## Sc3N2 (R-3m)
r²SCAN results
mean density of states in a window of roughly ±0.2 eV centred on E_F: 0.570 states/eV per atom
Drude plasma energy ħω_p averaged over directions: 2.899 eV
bare in-plane plasma frequency ω_p,ab: 3.371 eV
free-carrier plasma energy in the c direction: 1.575 eV
mean ρ_0 × λ over crystal directions: 17.56 10⁻¹⁶ Ω m²
product of resistivity and electron mean free path in the ab plane: 12.84 10⁻¹⁶ Ω m²

## ScGeSbTe4 (R3m)
TM results
mean density of states in a window of roughly ±0.2 eV centred on E_F: 0.113 states/eV per atom